formula; space group; method; result
Pa2Ni3O8; C2/m; r2SCAN+U; VB1–VB2 splitting in the spin channel of the VBM 0.10 eV
BaN; C2/m; r2SCAN+rVV10; VB1–VB2 splitting in the spin channel of the VBM 0.04 eV
Ag(AsF6)F; Pnma; r2SCAN; VB1–VB2 splitting in the spin channel of the VBM 0.00 eV
Li3Ni(CO3)(PO4); P21/m; r2SCAN+U; VB1–VB2 splitting in the spin channel of the VBM 0.01 eV
Pb2CdPuO6; C2/m; r2SCAN; VB1–VB2 splitting in the spin channel of the VBM 0.37 eV
CaBiFeO5; P21/c; r2SCAN+U; VB1–VB2 splitting in the spin channel of the VBM 0.24 eV
K4Ti4OBr12; C2/m; r2SCAN+U+rVV10; VB1–VB2 splitting in the spin channel of the VBM 0.22 eV
USr2Cs3S6; C2/m; r2SCAN+rVV10; "VB1–VB2 splitting in the spin channel of the VBM 0.59 eV; depth of the opposite-spin valence-band top below the VBM 0.64 eV"
CaAgSe2O6; C2/c; r2SCAN; VB1–VB2 splitting in the spin channel of the VBM 0.01 eV
RuAlSrO6; P312; r2SCAN; VB1–VB2 splitting in the spin channel of the VBM 0.94 eV
IrCdBiO6; P-31c; r2SCAN; VB1–VB2 splitting in the spin channel of the VBM 0.03 eV
Sr2ZnIrO6; P-1; r2SCAN; VB1–VB2 splitting in the spin channel of the VBM 0.32 eV
Cr4InNiS8; F-43m; r2SCAN; VB1–VB2 splitting in the spin channel of the VBM 0.00 eV
VFr2As2; Ibam; r2SCAN+rVV10; VB1–VB2 splitting in the spin channel of the VBM 0.10 eV
VMgSrF6; P-31c; r2SCAN+U; VB1–VB2 splitting in the spin channel of the VBM 0.00 eV
TcPbF6; C2/m; r2SCAN; VB1–VB2 splitting in the spin channel of the VBM 0.00 eV
PdNa6Cl8; Fm-3m; r2SCAN; VB1–VB2 splitting in the spin channel of the VBM 0.04 eV
Mn2HgRb3Cl9; P-3m1; r2SCAN+U+rVV10; VB1–VB2 splitting in the spin channel of the VBM 0.00 eV
Sr2MnWO6; P21/c; r2SCAN+U; VB1–VB2 splitting in the spin channel of the VBM 0.00 eV
LiPdIrF6; P-31c; r2SCAN; VB1–VB2 splitting in the spin channel of the VBM 0.00 eV
Ir3Ca2O8; C2/m; r2SCAN; VB1–VB2 splitting in the spin channel of the VBM 0.04 eV
SnVP2O8; P21/m; r2SCAN+U; VB1–VB2 splitting in the spin channel of the VBM 0.00 eV
Cr2PdCsO8; P-3; r2SCAN; VB1–VB2 splitting in the spin channel of the VBM 0.83 eV
YbKCs2Br6; Fm-3m; r2SCAN+rVV10; VB1–VB2 splitting in the spin channel of the VBM 0.00 eV